DFT-LDA predicts that Al1 Ga1 S4 Zn1 (I-4, #82) has a volume of the unit cell of 276.5 Å³ and a number of formula units Z of 2.
r²SCAN predicts that As3 Ge2 Mg2 P1 (C2, #5) has a volume of the unit cell (16 atoms) of 383.2 Å³.
r²SCAN gives Sr3ZnN2O (P4/mmm) a volume of the unit cell of 129.5 Å³, a number of formula units Z of 1 and a volume per atom of 18.50 Å³.
HSE predicts that O2 Y2 Zr1 (I4/mmm, #139) has a volume of the unit cell of 221.9 Å³, a number of formula units Z of 2 and a volume per atom of 22.19 Å³.